DFT results

Formula	Symmetry	Functional	Clean-limit λ_L (r2SCAN, SOC-corrected where applicable) [nm]	Intrinsic coherence length ξ_0 (r²SCAN, SOC-corrected where applicable) [nm]	Electron–phonon coupling constant times mean square phonon energy (r2SCAN, including any spin–orbit correction) [meV²]	Logarithmic average phonon frequency ω_log in r2SCAN, including any spin-orbit correction [meV]
Sr2Ag5Al5	Pmmm	r2SCAN	49	2369	153	15.8
Sc5Ti3N8	R-3m	r2SCAN	44	1165	932	42.2